DFT (r2SCAN) gives Hf3N4 (space group R-3m) an elastic stiffness constant C11 of 414 GPa, an elastic stiffness constant C12 of 206 GPa, an elastic stiffness constant C13 of 133 GPa, an elastic stiffness constant C33 of 301 GPa, an elastic stiffness constant C44 of 104 GPa and an elastic stiffness constant C14 of 85.9 GPa.
r²SCAN+U predicts that Mo4La5O16 (space group P1, #1) has an elastic stiffness constant C44 of 56.3 GPa, an elastic stiffness constant C55 of 63.6 GPa, an elastic stiffness constant C66 of 78.7 GPa, an elastic stiffness constant C14 of 1.9 GPa, an elastic stiffness constant C15 of 13.5 GPa and an elastic stiffness constant C16 of -5.9 GPa.
r²SCAN+U gives Fe2MnF8 (space group I-42m, #121) an elastic stiffness constant C11 of 176 GPa, an elastic stiffness constant C12 of 111 GPa, an elastic stiffness constant C13 of 83.0 GPa, an elastic stiffness constant C33 of 114 GPa, an elastic stiffness constant C44 of 37.4 GPa and an elastic stiffness constant C66 of 41.1 GPa.
DFT (r2SCAN) gives NbTi4C3N2 (space group R-3m, #166) an elastic stiffness constant C11 of 558 GPa, an elastic stiffness constant C12 of 148 GPa, an elastic stiffness constant C13 of 151 GPa, an elastic stiffness constant C33 of 550 GPa, an elastic stiffness constant C44 of 213 GPa and an elastic stiffness constant C14 of 7.7 GPa.
DFT (r2SCAN) gives tribarium tungstate (space group C2/m, #12) an elastic stiffness constant C44 of 38.9 GPa, an elastic stiffness constant C55 of 45.1 GPa, an elastic stiffness constant C66 of 9.5 GPa, an elastic stiffness constant C15 of 8.3 GPa, an elastic stiffness constant C25 of -11.4 GPa and an elastic stiffness constant C35 of -20.2 GPa.
DFT (r2SCAN) predicts that NiPd6Zn2 (space group Fmmm) has an elastic stiffness constant C11 of 233 GPa, an elastic stiffness constant C12 of 158 GPa, an elastic stiffness constant C13 of 116 GPa, an elastic stiffness constant C22 of 201 GPa, an elastic stiffness constant C23 of 152 GPa and an elastic stiffness constant C33 of 232 GPa.
DFT (r2SCAN) gives AuLa2Ca (space group Cmcm, #63) an elastic stiffness constant C44 of 13.3 GPa, an elastic stiffness constant C55 of 26.7 GPa and an elastic stiffness constant C66 of 16.1 GPa.
DFT (r2SCAN) gives InY3O (space group C2/c, #15) an elastic stiffness constant C44 of 41.4 GPa, an elastic stiffness constant C55 of 16.2 GPa, an elastic stiffness constant C66 of 36.4 GPa, an elastic stiffness constant C15 of 8.2 GPa, an elastic stiffness constant C25 of 15.5 GPa and an elastic stiffness constant C35 of -11.9 GPa.
DFT (r2SCAN) gives ZrPtZn3 (space group P21/m) an elastic stiffness constant C46 of 16.5 GPa.
r²SCAN+rVV10 predicts that ZrTlPS5 (space group P-1, #2) has an elastic stiffness constant C24 of 0.0 GPa, an elastic stiffness constant C25 of -0.6 GPa, an elastic stiffness constant C26 of -1.0 GPa, an elastic stiffness constant C34 of 3.8 GPa, an elastic stiffness constant C35 of 2.6 GPa and an elastic stiffness constant C36 of -2.6 GPa.
DFT (r2SCAN) predicts that CdPdGd4 (space group F-43m, #216) has an elastic stiffness constant C11 of 88.0 GPa, an elastic stiffness constant C12 of 37.9 GPa and an elastic stiffness constant C44 of 23.4 GPa.
r²SCAN+rVV10 predicts that Ba3GaSb (space group C2/m) has an elastic stiffness constant C11 of 41.6 GPa, an elastic stiffness constant C12 of 13.2 GPa, an elastic stiffness constant C13 of 15.9 GPa, an elastic stiffness constant C22 of 40.0 GPa, an elastic stiffness constant C23 of 14.7 GPa and an elastic stiffness constant C33 of 34.2 GPa.
DFT (r2SCAN) gives InPt4Rh (space group C2/m, #12) an elastic stiffness constant C46 of -13.2 GPa.
DFT (r2SCAN) predicts that IrNiCo (space group Imm2, #44) has an elastic stiffness constant C44 of 147 GPa, an elastic stiffness constant C55 of 41.0 GPa and an elastic stiffness constant C66 of 156 GPa.
DFT (r2SCAN) predicts that BaPO3F (space group P21/c) has an elastic stiffness constant C44 of 30.1 GPa, an elastic stiffness constant C55 of 31.2 GPa, an elastic stiffness constant C66 of 28.2 GPa, an elastic stiffness constant C15 of -6.4 GPa, an elastic stiffness constant C25 of 7.3 GPa and an elastic stiffness constant C35 of -0.3 GPa.
DFT (r2SCAN) gives Sc4NiRh2Zn (space group R-3m) an elastic stiffness constant C11 of 185 GPa, an elastic stiffness constant C12 of 93.5 GPa, an elastic stiffness constant C13 of 87.0 GPa, an elastic stiffness constant C33 of 187 GPa, an elastic stiffness constant C44 of 47.3 GPa and an elastic stiffness constant C14 of -4.3 GPa.
DFT (r2SCAN) predicts that Ti5Si2Te (space group I4/mcm, #140) has an elastic stiffness constant C11 of 301 GPa, an elastic stiffness constant C12 of 64.9 GPa, an elastic stiffness constant C13 of 78.0 GPa, an elastic stiffness constant C33 of 228 GPa, an elastic stiffness constant C44 of 95.4 GPa and an elastic stiffness constant C66 of 92.5 GPa.
DFT (r2SCAN) predicts that Ba2SiN2 (space group Cmce, #64) has an elastic stiffness constant C44 of 20.2 GPa, an elastic stiffness constant C55 of 8.8 GPa and an elastic stiffness constant C66 of 21.3 GPa.
r²SCAN+rVV10 predicts that V2CrTe6 (space group C2/m, #12) has an elastic stiffness constant C11 of 45.3 GPa, an elastic stiffness constant C12 of 25.0 GPa, an elastic stiffness constant C13 of 29.4 GPa, an elastic stiffness constant C22 of 68.6 GPa, an elastic stiffness constant C23 of 26.6 GPa and an elastic stiffness constant C33 of 50.7 GPa.
DFT (r2SCAN) gives Rh3HfB (space group Pm-3m, #221) an elastic stiffness constant C11 of 434 GPa, an elastic stiffness constant C12 of 148 GPa and an elastic stiffness constant C44 of 93.8 GPa.
DFT (r2SCAN) predicts that ZrSc6Se8 (space group Fm-3m, #225) has an elastic stiffness constant C11 of 186 GPa, an elastic stiffness constant C12 of 25.2 GPa and an elastic stiffness constant C44 of 31.6 GPa.
DFT (r2SCAN) predicts that Ru2Sr2BP2 (space group C2/m, #12) has an elastic stiffness constant C44 of 43.0 GPa, an elastic stiffness constant C55 of 42.5 GPa, an elastic stiffness constant C66 of 37.9 GPa, an elastic stiffness constant C15 of 5.9 GPa, an elastic stiffness constant C25 of 15.8 GPa and an elastic stiffness constant C35 of -11.7 GPa.
DFT (r2SCAN) predicts that Sr11Ru4O24 (space group I41/a) has an elastic stiffness constant C11 of 181 GPa, an elastic stiffness constant C12 of 78.8 GPa, an elastic stiffness constant C13 of 64.0 GPa, an elastic stiffness constant C33 of 148 GPa, an elastic stiffness constant C44 of 45.6 GPa and an elastic stiffness constant C66 of 49.4 GPa.
DFT (r2SCAN) gives Nb5ZrC6 (space group C2/m, #12) an elastic stiffness constant C46 of 36.4 GPa.
DFT (r2SCAN) predicts that V2ZrBaO8 (space group C2/m, #12) has an elastic stiffness constant C46 of -8.2 GPa.
DFT (r2SCAN) predicts that HfZr2Ir2PdAl3 (space group Amm2) has an elastic stiffness constant C44 of 76.6 GPa, an elastic stiffness constant C55 of 99.4 GPa and an elastic stiffness constant C66 of 104 GPa.
DFT (r2SCAN) gives Cd2K2TeO6 (space group C2/m, #12) an elastic stiffness constant C11 of 158 GPa, an elastic stiffness constant C12 of 80.1 GPa, an elastic stiffness constant C13 of 24.9 GPa, an elastic stiffness constant C22 of 177 GPa, an elastic stiffness constant C23 of 23.1 GPa and an elastic stiffness constant C33 of 99.4 GPa.
r²SCAN+rVV10 gives Sn2AuSeS3 (space group R-3m, #166) an elastic stiffness constant C11 of 116 GPa, an elastic stiffness constant C12 of 60.2 GPa, an elastic stiffness constant C13 of 27.2 GPa, an elastic stiffness constant C33 of 43.0 GPa, an elastic stiffness constant C44 of 6.8 GPa and an elastic stiffness constant C14 of 0.4 GPa.
DFT (r2SCAN) gives PtSc6As2S3 (space group C2/m, #12) an elastic stiffness constant C44 of 80.6 GPa, an elastic stiffness constant C55 of 41.8 GPa, an elastic stiffness constant C66 of 43.8 GPa, an elastic stiffness constant C15 of 15.3 GPa, an elastic stiffness constant C25 of -9.6 GPa and an elastic stiffness constant C35 of -7.0 GPa.
r²SCAN+rVV10 gives ZnCd2Te2Se (space group Cmc21, #36) an elastic stiffness constant C44 of 14.0 GPa, an elastic stiffness constant C55 of 14.1 GPa and an elastic stiffness constant C66 of 16.0 GPa.
DFT (r2SCAN) gives LiSr3Be3B3O9F4 (space group R3m, #160) an elastic stiffness constant C11 of 142 GPa, an elastic stiffness constant C12 of 60.5 GPa, an elastic stiffness constant C13 of 44.5 GPa, an elastic stiffness constant C33 of 93.8 GPa, an elastic stiffness constant C44 of 31.3 GPa and an elastic stiffness constant C14 of 12.3 GPa.
DFT (r2SCAN) gives ScYLa2S6 (space group P21/c, #14) an elastic stiffness constant C44 of 42.8 GPa, an elastic stiffness constant C55 of 23.6 GPa, an elastic stiffness constant C66 of 40.1 GPa, an elastic stiffness constant C15 of 0.0 GPa, an elastic stiffness constant C25 of 3.3 GPa and an elastic stiffness constant C35 of -4.1 GPa.